First-principles data

Formula, Space group, Functional, Remark, Result
CsMgZn3As3, Pmm2, PET-OMAD-S (machine-learned potential), -, volume 23 Å³ per atom
BaVN₂, "Cmce, no. 64", r²SCAN with spin–orbit coupling, "The undoped crystal's own electrons and holes change the coefficient by 10 μV/K or more up to 10¹⁸ per cm³ at 300 K, up to 10²⁰ at 600 K and up to 10²¹ at 900 K, and the second set's often at heavier doping and lower temperature too. Those values, of which some even have their sign reversed, hang on the gap, and on giving electrons and holes the same relaxation time. r2SCAN usually makes a gap too narrow", undoped Seebeck coefficient with scattering by density of states (300 K) 497 μV/K; undoped Seebeck coefficient with scattering by density of states (600 K) 207 μV/K; undoped Seebeck coefficient with scattering by density of states (900 K) 67 μV/K